Computed values

formula, symmetry, method, result
Ga4PNAs2, "Pm, no. 6", PBE, unit cell volume (Z = 1) 158.3 Å³; volume per atom 19.79 Å³
Ti4SiBi2, "I4/mcm, no. 140", PBEsol, unit cell volume (Z = 4) 527.4 Å³
Cu3NiMg2, "R-3m, no. 166", r2SCAN, "unit cell volume (hexagonal axes, 18 atoms) 246.8 Å³"
Zn2LaMg2, "I4/mmm, no. 139", r2SCAN, unit cell volume 229.7 Å³; number of atoms in the cell 10